We ran r2SCAN + spin-orbit coupling on AgAsSe2 (R-3m) (remark: The undoped crystal's own electrons and holes change the coefficient by 10 μV/K or more up to 10¹⁹ per cm³ at 300 K, up to 10²⁰ at 600 K and up to 10²⁰ at 900 K, and the second set's often at heavier doping and lower temperature too. Those values, of which some even have their sign reversed, hang on the gap, and on giving electrons and holes the same relaxation time. r2SCAN usually makes a gap too narrow. HSE06 gives these bands a gap of 0.36 eV) and found that its undoped Seebeck coefficient (a, 300 K) is -45 μV/K, its undoped Seebeck coefficient (a, 600 K) is -22 μV/K, its undoped Seebeck coefficient (a, 900 K) is -21 μV/K, its undoped Seebeck coefficient (c, 300 K) is -19 μV/K, its undoped Seebeck coefficient (c, 600 K) is -13 μV/K and its undoped Seebeck coefficient (c, 900 K) is -20 μV/K. We ran r2SCAN + spin-orbit coupling on AlNi2SbZr2 (I-42d) (remark: The undoped crystal's own electrons and holes change the coefficient by 10 μV/K or more up to 10¹⁹ per cm³ at 600 K and up to 10²⁰ at 900 K, and the second set's often at heavier doping and lower temperature too. Those values, of which some even have their sign reversed, hang on the gap, and on giving electrons and holes the same relaxation time. HSE06 gives these bands a gap of 0.71 eV) and found that its undoped Seebeck coefficient (a, 600 K) is -296 μV/K, its undoped Seebeck coefficient (a, 900 K) is -273 μV/K, its undoped Seebeck coefficient (c, 600 K) is -607 μV/K and its undoped Seebeck coefficient (c, 900 K) is -420 μV/K. We ran r2SCAN + spin-orbit coupling on SSb2Te2 (R-3m) (remark: The undoped crystal's own electrons and holes change the coefficient by 10 μV/K or more up to 10¹⁸ per cm³ at 300 K, up to 10¹⁹ at 600 K and up to 10¹⁹ at 900 K, and the second set's often at heavier doping and lower temperature too. Those values hang on the gap, and on giving electrons and holes the same relaxation time. r2SCAN usually makes a gap too narrow. HSE06 gives these bands a gap of 0.15 eV) and found that its undoped Seebeck coefficient (300 K) is -26 μV/K. We ran r2SCAN + spin-orbit coupling on Sr3As4 (Fdd2) (remark: The undoped crystal's own electrons and holes change the coefficient by 10 μV/K or more up to 10¹⁸ per cm³ at 600 K and up to 10¹⁹ at 900 K, and the second set's often at heavier doping and lower temperature too. Those values, of which some even have their sign reversed, hang on the gap, and on giving electrons and holes the same relaxation time. r2SCAN usually makes a gap too narrow. HSE06 gives these bands a gap of 1.12 eV) and found that its undoped Seebeck coefficient (600 K) is -409 μV/K and its undoped Seebeck coefficient (900 K) is -310 μV/K. When Al2Ca3Ge2 (Immm) is calculated with HSE06 + spin-orbit coupling, the undoped Seebeck coefficient (600 K) is -2 μV/K and the undoped Seebeck coefficient (900 K) is -3 μV/K. When Ag3Hg2In3Te8 (P-4) is calculated with r2SCAN + spin-orbit coupling (remark: The undoped crystal's own electrons and holes change the coefficient by 10 μV/K or more up to 10¹⁸ per cm³ at 300 K, up to 10¹⁹ at 600 K and up to 10¹⁹ at 900 K, and the second set's often at heavier doping and lower temperature too. Those values, of which some even have their sign reversed, hang on the gap, and on giving electrons and holes the same relaxation time. r2SCAN usually makes a gap too narrow. HSE06 gives these bands a gap of 0.48 eV), the undoped Seebeck coefficient (a, 300 K) is -160 μV/K, the undoped Seebeck coefficient (a, 600 K) is -102 μV/K, the undoped Seebeck coefficient (a, 900 K) is -87 μV/K, the undoped Seebeck coefficient (c, 600 K) is -101 μV/K and the undoped Seebeck coefficient (c, 900 K) is -89 μV/K. When Ag3BiCd2O6 (C2/m) is calculated with HSE06 + spin-orbit coupling, the undoped Seebeck coefficient (600 K) is -354 μV/K and the undoped Seebeck coefficient (900 K) is -230 μV/K. We ran r2SCAN + spin-orbit coupling on Ge2RhY (Immm) (remark: The undoped crystal's own electrons and holes change the coefficient by 10 μV/K or more up to 10²¹ per cm³ at 300 K, up to 10²¹ at 600 K and up to 10²¹ at 900 K, and the second set's often at heavier doping and lower temperature too. Those values, of which some even have their sign reversed, hang on the overlap, and on giving electrons and holes the same relaxation time) and found that its undoped Seebeck coefficient (c, 300 K) is -15 μV/K, its undoped Seebeck coefficient (c, 600 K) is -18 μV/K and its undoped Seebeck coefficient (c, 900 K) is -22 μV/K. When Pd2Si3Y3 (Cmcm) is calculated with HSE06 + spin-orbit coupling, the undoped Seebeck coefficient (300 K) is 3 μV/K, the undoped Seebeck coefficient (600 K) is 6 μV/K and the undoped Seebeck coefficient (900 K) is 11 μV/K. When AsB2P (I-42d) is calculated with HSE06 + spin-orbit coupling, the undoped Seebeck coefficient (a, 900 K) is -175 μV/K and the undoped Seebeck coefficient (c, 900 K) is 115 μV/K. When AlSb3Sr3 (Cmce) is calculated with HSE06 + spin-orbit coupling, the undoped Seebeck coefficient (a, 900 K) is 34 μV/K, the undoped Seebeck coefficient (b, 600 K) is -112 μV/K, the undoped Seebeck coefficient (b, 900 K) is -58 μV/K and the undoped Seebeck coefficient (c, 600 K) is -34 μV/K. When YAg3Te3 (R-3) is calculated with r2SCAN + spin-orbit coupling, the undoped Seebeck coefficient (a, 600 K) is 601 μV/K, the undoped Seebeck coefficient (a, 900 K) is 406 μV/K and the undoped Seebeck coefficient (c, 900 K) is 137 μV/K. When β-K2Te2 (P63/mmc) is calculated with HSE06 + spin-orbit coupling, the undoped Seebeck coefficient (600 K) is -326 μV/K. We ran HSE06 + spin-orbit coupling on Cu2SSeTeZr (C2/m) and found that its undoped Seebeck coefficient (600 K) is 295 μV/K and its undoped Seebeck coefficient (900 K) is 216 μV/K. We ran r2SCAN + spin-orbit coupling on Pb2Ti3O8 (C2/m) and found that its undoped Seebeck coefficient (best conducting, 900 K) is 1008 μV/K, its undoped Seebeck coefficient (second, 900 K) is -93 μV/K and its undoped Seebeck coefficient (third, 900 K) is 492 μV/K. We ran HSE06 + spin-orbit coupling on defect chalcopyrite HgGa2Te4 (I-4) and found that its undoped Seebeck coefficient (600 K) is -512 μV/K and its undoped Seebeck coefficient (900 K) is -379 μV/K. When Ca2Bi2Se5 (P-3m1) is calculated with HSE06 + spin-orbit coupling, the undoped Seebeck coefficient (600 K) is -209 μV/K and the undoped Seebeck coefficient (900 K) is -164 μV/K. When BaLi2Mg2Si2 (R-3m) is calculated with r2SCAN + spin-orbit coupling (remark: The undoped crystal's own electrons and holes change the coefficient by 10 μV/K or more up to 10²⁰ per cm³ at 300 K, up to 10²⁰ at 600 K and up to 10²⁰ at 900 K, and the second set's often at heavier doping and lower temperature too. Those values, of which some even have their sign reversed, hang on the overlap, and on giving electrons and holes the same relaxation time. r2SCAN can close a real gap. HSE06 gives these bands no gap), the undoped Seebeck coefficient (a, 300 K) is 13 μV/K, the undoped Seebeck coefficient (a, 600 K) is 12 μV/K, the undoped Seebeck coefficient (a, 900 K) is 10 μV/K, the undoped Seebeck coefficient (c, 300 K) is -87 μV/K, the undoped Seebeck coefficient (c, 600 K) is -111 μV/K and the undoped Seebeck coefficient (c, 900 K) is -120 μV/K. We ran HSE06 + spin-orbit coupling on As4Ga2SiZn (I-42m) and found that its undoped Seebeck coefficient (900 K) is -395 μV/K. We ran r2SCAN + spin-orbit coupling on As2Sn2Sr (R-3m) (remark: The undoped crystal's own electrons and holes change the coefficient by 10 μV/K or more up to 10¹⁹ per cm³ at 300 K, up to 10²⁰ at 600 K and up to 10²⁰ at 900 K, and the second set's often at heavier doping and lower temperature too. Those values, of which some even have their sign reversed, hang on the gap, and on giving electrons and holes the same relaxation time. r2SCAN usually makes a gap too narrow. HSE06 gives these bands a gap of 0.03 eV) and found that its undoped Seebeck coefficient (a, 300 K) is -148 μV/K, its undoped Seebeck coefficient (a, 600 K) is -115 μV/K, its undoped Seebeck coefficient (a, 900 K) is -91 μV/K, its undoped Seebeck coefficient (c, 300 K) is 76 μV/K, its undoped Seebeck coefficient (c, 600 K) is 31 μV/K and its undoped Seebeck coefficient (c, 900 K) is 21 μV/K. When MgN4Ta2 (Cmcm) is calculated with r2SCAN + spin-orbit coupling (remark: The undoped crystal's own electrons and holes change the coefficient by 10 μV/K or more up to 10¹⁸ per cm³ at 900 K, and the second set's often at heavier doping and lower temperature too. Those values hang on the gap, and on giving electrons and holes the same relaxation time. r2SCAN usually makes a gap too narrow. HSE06 gives these bands a gap of 1.29 eV), the undoped Seebeck coefficient (600 K) is 26 μV/K and the undoped Seebeck coefficient (900 K) is -59 μV/K. We ran HSE06 + spin-orbit coupling on Ga2InSb3 (Cc) and found that its undoped Seebeck coefficient (300 K) is -538 μV/K, its undoped Seebeck coefficient (600 K) is -268 μV/K and its undoped Seebeck coefficient (900 K) is -208 μV/K. When Au2BaS3SeSn (P1) is calculated with r2SCAN + spin-orbit coupling (remark: The undoped crystal's own electrons and holes change the coefficient by 10 μV/K or more up to 10¹⁸ per cm³ at 900 K, and the second set's often at heavier doping and lower temperature too. Those values hang on the gap, and on giving electrons and holes the same relaxation time. r2SCAN usually makes a gap too narrow. HSE06 gives these bands a gap of 1.42 eV), the undoped Seebeck coefficient (best conducting, 600 K) is 203 μV/K, the undoped Seebeck coefficient (best conducting, 900 K) is 242 μV/K, the undoped Seebeck coefficient (second, 600 K) is -465 μV/K, the undoped Seebeck coefficient (second, 900 K) is 51 μV/K, the undoped Seebeck coefficient (third, 600 K) is -180 μV/K and the undoped Seebeck coefficient (third, 900 K) is -363 μV/K. We ran HSE06 + spin-orbit coupling on CaSe6Sn5 (C2/m) and found that its undoped Seebeck coefficient (third, 300 K) is -159 μV/K, its undoped Seebeck coefficient (third, 600 K) is -70 μV/K and its undoped Seebeck coefficient (third, 900 K) is -55 μV/K.